DFT results

r2SCAN+rVV10 shifted to the HSE06 gap run on TlCaBr3 [Cmcm] finished: onset of direct absorption at 1 per μm = 4.75 eV, calculated onset above band gap = 0.22 eV, onset of direct absorption at 10 per μm = 5.34 eV, direct absorption at 589 nm = 0.00 per μm, efficiency of an ideal solar cell 0.5 μm thick by direct absorption = 0.0 %